{"formula": "MgCdSe2", "sg": "P3m1", "xc": "r2SCAN+rVV10 and r2SCAN", "Frohlich constant for electrons": 0.572, "stabilisation energy of the electron polaron [meV]": 18, "conduction-band polaron mass [m0]": 0.17, "hole Fröhlich coupling constant": 1.37, "E_b (hole polaron) [meV]": 44, "polaron effective mass m_p* (holes) [m0]": 1.4}